DFT results

With r2SCAN, we obtain for LiNbO3-type ZnSnO3 in R3c a directionally averaged linear thermal expansion coefficient α$_L$ at 100 K of 3.2 ppm/K, a directionally averaged linear thermal expansion coefficient α$_L$ at 200 K of 5.8 ppm/K, a directionally averaged linear thermal expansion coefficient α$_L$ at 300 K of 7.3 ppm/K, a directionally averaged linear thermal expansion coefficient α$_L$ at 400 K of 8.1 ppm/K, a directionally averaged linear thermal expansion coefficient α$_L$ at 500 K of 8.5 ppm/K and a directionally averaged linear thermal expansion coefficient α$_L$ at 700 K of 8.9 ppm/K.
With r2SCAN+rVV10, we obtain for Y6P2Te3Se in C2/m a shear modulus of 48.1 GPa, a tensile modulus of 119 GPa, a Poisson coefficient of 0.24, a D$_{calc}$ of 5.65 g/cc, a bulk modulus −V(∂P/∂V) of 76.5 GPa and an elastic anisotropy index Aᵁ of 0.95.
With r2SCAN+rVV10, we obtain for F-43m AlSb(110) on Fm-3m SrO(100) a work of separation of 0.751 J/m², a shortest interatomic distance across the interface of 1.80 angstrom and an interface dipole (ID) of 3.11 eV.
With r2SCAN+rVV10 shifted to the HSE06 gap, we obtain for AsF$_5$H$_6$N$_2$ in Ama2 a refractive index along the a axis at 589 nm of 1.57, a n$_b$(589 nm) of 1.57 and a real part of the refractive index for E ∥ c at 589 nm of 1.52.
With r2SCAN, we obtain for Be$_6$Ir$_7$U$_4$ in Im-3m a ΔE$_f$ of -0.48 eV/atom.
With r2SCAN+U, we obtain for SrV4O10 in P-1 a net spin moment of 0.13 μB per atom.
With r2SCAN, we obtain for AlGa$_6$Y$_2$ in P-3m1 a plasma frequency ω$_p$ of 4.7 eV, an rms Fermi velocity of 0.77 ×10⁶ m/s, a total density of states at E$_F$ (spin up + spin down) of 0.27 per eV per atom, a λ of 0.43, an electron-phonon coupling parameter for transport of 0.43 and a median phonon energy weighted by α_tr²F(ω)/ω of 13 meV.
With DFT (HSE06), we obtain for FeLa$_2$O$_6$V in C2/m (start: HSE06) a HSE06 band gap before the G0W0 quasiparticle correction of 1.17 eV.
With r2SCAN, we obtain for InMg$_3$Pt in Pmmn a bulk modulus of 66 GPa.
With r2SCAN with HSE06 band edges, we obtain for the H$_\text{i}$ defect in magnesium tetraboride in Pnma (in the growth that favours it most) (remark: further charges may be stable) a formation energy (E$_F$ = E$_g$/2) of 2.25 eV.
With r2SCAN, we obtain for Au(AsF6)F in Imma an avg. Bader vol. (Au) of 18.5 Å³, an avg. Bader vol. (As) of 5.1 Å³ and an avg. Bader vol. (F) of 14.8 Å³.
Calculations on the HgS$_2$Zn(01-15) surface in R3m with r2SCAN (remark: may be polar) yield a surface energy per unit area of 0.43 J/m².
With r2SCAN+rVV10, we obtain for BrHfISe$_2$ in P-1 a principal EFG component V$_{zz}$ at the Hf site of -4.62 ×10²¹ V/m², a hafnium electric field gradient (EFG) asymmetry parameter of 0.46, a magnitude of C$_Q$(Hf) of 377 MHz, a highest pure quadrupole resonance frequency of hafnium of 79.0 MHz, a principal EFG component V$_{zz}$ at the I site of -30.0 ×10²¹ V/m² and an iodine electric field gradient (EFG) asymmetry parameter of 0.65.
With r2SCAN, we obtain for Ni$_3$Se in Cmcm (remark: doubtful: it relaxed to a cell whose proportions differ from the given one's by over 8%) a ΔE$_f$ of 0.06 eV/atom.
Calculations on Sr3La2CoFe4O15 in R-3m with r2SCAN+U (remark: has imaginary modes) yield a frequency of the most unstable phonon mode of -109 cm-1.
Calculations on Ce$_3$PaSe$_8$Tl$_3$ in R-3m with r2SCAN+rVV10 yield an E above hull of 34 meV/atom, an energy of cohesion of 4.81 eV/atom, a D$_{calc}$ of 6.42 g/cc and a SOC-corrected formation energy of -1.536 eV/atom.